We ran DFT (r2SCAN) on NaZnAlS3 (Cc) and found that its bulk modulus is 55 GPa. When Sr$_2$CrVO$_6$ (Fm$\bar{3}$m) is calculated with r2SCAN+U, the bulk modulus is 185 GPa. When MgRh$_4$Ge$_6$ (I$\bar{4}$2m) is calculated with DFT (r2SCAN), the bulk modulus is 144 GPa. When In$_5$P$_3$Te$_3$ (Pc) is calculated with DFT (r2SCAN), the bulk modulus is 42 GPa. We ran r2SCAN+D3(BJ) on LaBr3 (R-3) and found that its bulk modulus is 9 GPa. When ScZrW$_4$ (F$\bar{4}$3m) is calculated with PET-OMAD-S (machine-learned potential), the bulk modulus is 199 GPa. When La2IrGa2 (C2/m) is calculated with DFT (r2SCAN), the bulk modulus is 72 GPa. When Ti$_3$ZnN (Cmcm) is calculated with DFT (r2SCAN), the bulk modulus is 160 GPa. As measured, CuGeO3 (Pmma) has a bulk modulus of 40 GPa. We ran r2SCAN+rVV10 on orthorhombic CuGeO3 (Pmma) and found that its bulk modulus is 64 GPa. When Ca$_{11}$Fe$_2$N$_{10}$ (Cm) is calculated with DFT (r2SCAN), the bulk modulus is 59 GPa. When Ag4AuO4 (I4/m) is calculated with DFT (r2SCAN), the bulk modulus is 96 GPa. When CdHfSb (P4/nmm) is calculated with PET-OMat-S (machine-learned potential), the bulk modulus is 69 GPa. We ran DFT (r2SCAN) on LaY$_2$Mg$_3$Rh$_2$Pt (Amm2) and found that its bulk modulus is 82 GPa. We ran r2SCAN+U on FeRu3O6 (Cmmm) and found that its bulk modulus is 208 GPa. When Cu$_6$InO$_8$ (Fm$\bar{3}$m) is calculated with DFT (r2SCAN), the bulk modulus is 150 GPa. When ordered In$_{0.5}$Al$_{0.5}$Se (R3m) is calculated with DFT-PBEsol, the bulk modulus is 52 GPa.